| Formula | Space group | Case | lab value | Method | Remark | Result |
|---|---|---|---|---|---|---|
| SnKH | No. 11 | - | - | HLE17 | - | hole effective mass (harmonic mean over directions) 0.676 mₑ |
| Y2LaNO2 | No. 164 | - | - | MACE-MPA-0 (machine-learned potential) | - | lowest optical-branch frequency at the BZ center (negative for an imaginary mode) 95.83 cm⁻¹ |
| Mn2RbBr6 | No. 12 | - | - | HSE06 hybrid DFT | - | theoretical minimum vertical gap between the valence and conduction bands 0.74 eV |
| Al2LiNaTe4 | No. 82 | - | - | r2SCAN+rVV10 | - | rms displacement of Na along c at 298 K 0.302 Å; 298 K rms displacement ⟨u_⊥c²⟩^(1/2) of sodium atoms 0.179 Å; rms displacement of Li along c at 298 K 0.221 Å; 298 K rms displacement ⟨u_⊥c²⟩^(1/2) of lithium atoms 0.185 Å; rms displacement of Al along c at 298 K 0.139 Å; 298 K rms displacement ⟨u_⊥c²⟩^(1/2) of aluminum atoms 0.139 Å |
| La2O4 | No. 71 | - | - | r2SCAN meta-GGA | - | conduction-band effective mass along a 1.0 mₑ; effective electron mass in the c direction 2.3 mₑ; electron mass parallel to the b-axis 3.4 mₑ |
| In7Mg2Sr3 | No. 166 | - | - | r2SCAN meta-GGA | - | single-crystal elastic constant C11 69.4 GPa; single-crystal elastic constant C12 24.4 GPa; single-crystal elastic constant C13 25.7 GPa; single-crystal elastic constant C33 75.3 GPa; single-crystal elastic constant C44 21.1 GPa; single-crystal elastic constant C14 -1.1 GPa |
| MoTaS2Se2 | No. 10 | two-dimensional crystal, 2 ML | - | r2SCAN+D3(BJ) | - | cleavage energy Ecl 0.5 J/m2 |
| ZnHgMgTe3 | No. 44 | strained +5.4% in shear between [010] and [001] | - | DFT (PBEsol) | - | hole effective mass (harmonic mean over directions) 0.181 mₑ; strain energy 5.829 meV per atom; τ 1.085 GPa |
| Zr2Si/O-terminated diamond(100) interface | - | - | - | r2SCAN with HSE06 band edges | this method failed its lab check | Schottky barrier to the conduction band 3.08 eV; Schottky barrier to the valence band 2.21 eV |
| Fm-3m TiN(100)/I4/mmm Sr3Ti2O7(001) interface, fit 2 | - | - | - | r2SCAN+rVV10 with HSE06 band edges | this method failed a lab check: a barrier's change between two metals on one substrate | Schottky barrier to the conduction band 0.0775 eV; Schottky barrier to the valence band 3.37 eV |
| Pd3Co(110) slab | No. 123 | 3.8 Å slab | - | HSE06 hybrid DFT | - | theoretical band gap Eg 0.0 eV |
| Rh2MgYGe2 | No. 164 | - | - | DFT (PBEsol) | - | V/N 17 Å^3/atom |
| PdCuZn2 | Fm-3m | - | - | SevenNet-0 (machine-learned potential) | without LO-TO splitting | top zone-centre optical mode 165 cm⁻¹ |
| anti-cotunnite SnMg2 | - | - | SnMg2 (Fm-3m): formation enthalpy -76.57 kJ/mol | r2SCAN meta-GGA | - | formation energy -0.2 eV per atom |
| BiSn3 | No. 123 | - | - | r2SCAN+rVV10 | - | Re εr at 633 nm wavelength -37; imaginary part of the dielectric function at 633 nm 10 |
| VTaGeC | No. 187 | - | - | r2SCAN meta-GGA | - | free-carrier plasma energy without interband screening 4.05 eV; minimum unscreened plasma energy over polarizations 3.56 eV; energy of the lowest plasmon mode 21.95 eV; percentage of solar radiation absorbed by an opaque slab 42 %; T_vis of a 10 nm film 26 %; hyperbolic spectral bandwidth Δ(ħω) 0.00 eV |
| GaPt3Fe(001) slab | No. 15 | 6.6 Å slab | - | HSE06 hybrid DFT | doubtful: it includes the strain energy of another functional's geometry | surface energy per unit area 1.5 J/m2 |
| Sn2TiS3Se3 | No. 156 | - | - | rVV10 | - | VRH shear modulus G 18.64 GPa; Young's modulus E in the Hill approximation 47.76 GPa; elastic modulus C11 106.8 GPa; elastic modulus C12 33.12 GPa; elastic modulus C13 15.85 GPa |
| TcYbO3 | No. 161 | - | - | r2SCAN meta-GGA | - | net magnetic moment μ 0.6 μ_B/atom |
| WLuO4Cl(111) slab | No. 2 | outermost layer LuO, subsurface OCl, from the bulk band edges | - | r2SCAN meta-GGA | - | E_vac − E_VBM 7.0 eV |
| HfTeO5 | C2/c | (110) surface, ending in O over O and 2 Te, from the bulk band edges | - | r2SCAN meta-GGA | - | surface EA 5.6 eV |
| Au2PtPd5 | No. 55 | - | - | r2SCAN meta-GGA | - | minimum palladium–platinum bond distance d_min 2.77 Å; minimum palladium–gold bond distance d_min 2.79 Å |
| V5Ir4Pt | P4/mmm | - | - | r2SCAN meta-GGA | - | shear modulus of elasticity 126 GPa; Young's modulus of elasticity 329 GPa; ν 0.30; density 14.7 g cm⁻³; K 274 GPa; universal anisotropy index A^U 0.79 |
| InScPbBr6 | No. 149 | - | - | r2SCAN+rVV10 | - | me* (DOS) 11 mₑ; effective density of states in the conduction band at 300 K 9.6e+20 per cm³; E_CB2 − E_CB1 0.00 eV; hole effective mass mh* 1.8 mₑ; mh* (DOS) 3.1 mₑ; effective density of states for holes at T = 300 K 1.3e+20 per cm³ |
| beta′-MoO3 | No. 14 | tin-on-molybdenum substitution (site 1 of 2), substitution level 1/8 | - | DFT (PBEsol) | - | unit-cell parameter a 7.671 Å; lattice parameter b 7.663 Å; cell parameter along the c axis 10.88 Å; ⟨d⟩ from the doped site to its 6 NNs 2.034 Å; per-atom volume change ΔV/V0 4.062 % |
| Ca3SiO | Pnma | Si 2p core level, reference: silicon, in space group 227 | - | r2SCAN meta-GGA | - | core-level binding energy referenced to the VBM 97.85 eV; BE shift -0.94 eV; ΔBE (initial-state contribution) -0.72 eV; core-hole screening contribution to the binding energy shift -0.21 eV |
| K2SiO2(NH2)2 | P21/c | - | - | r2SCAN meta-GGA | - | Si-site Vzz -2.90 ×10²¹ V/m²; asymmetry parameter η of the Si EFG tensor 0.75 |
| C9H12CuN4O6 | P-1 | - | - | r2SCAN+rVV10 | - | effective density of states for holes at T = 300 K 1e+21 per cm³; VB1–VB2 splitting in the spin channel of the VBM 0.00 eV; energy offset to the valence-band maximum of the other spin channel 0.11 eV |
| Ag3RbSe2 | No. 12 | - | - | r2SCAN shifted to the HSE06 gap | - | theoretical absorption onset energy minus bandgap 0.10 eV; absorption threshold for vertical transitions at α = 10 μm⁻¹ 2.15 eV; coefficient of direct absorption for 589 nm light 9.5 per μm; η_max of an ideal 0.5 μm thick solar cell (direct transitions only) 24.7 % |
| Cs2ReBr5F | I4mm | - | - | HSE06 hybrid DFT | - | theoretical minimum vertical gap between the valence and conduction bands 2.89 eV |
| Ru5Rh | Cm | - | - | r2SCAN meta-GGA | - | formation energy 0.0 eV per atom |
| Sr2Mn3H2P4O16(100) slab | No. 14 | outermost layer O, subsurface Sr | - | r2SCAN+U | - | surface energy per unit area 0.6 J/m2 |